Calculated properties

Task: estimate the HSE06 with r2SCAN's spin-orbit shift result for MgBr₂/PdSe₂ bilayer.
Answer: computed band gap of the bottom layer 2.25 eV and computed band gap of the top layer 5.90 eV

Task: estimate the r2SCAN meta-GGA result for Al1 N1 (R3m, rhombohedral).
Answer: mean LO phonon frequency ω_LO 113 meV

Q: What does r2SCAN meta-GGA give for Fe1 Mn2 Si1 (Pmmm, orthorhombic)?
A: The slope of ln(magnetic moment) vs. ln(volume) is 1.33 and the B is 120 GPa.

Q: What does r2SCAN meta-GGA give for Bi2MgZrO6 (R3) (at 300 K)?
A: The phonon frequency below which 50% of the heat is carried is 40 cm^-1 and the phonon frequency below which 90% of the heat is carried is 157 cm^-1.